1. CaYCuSeS2 in Cmcm, no. 63: r2SCAN percent change of axes for 1 percent of volume (a) 0.22, percent change of axes for 1 percent of volume (b) 0.41, percent change of axes for 1 percent of volume (c) 0.37
2. eitelite Na2Mg(CO3)2: PBEsol elastic constant C33 95.6 GPa, elastic constant C44 21.8 GPa, elastic constant C66 63.6 GPa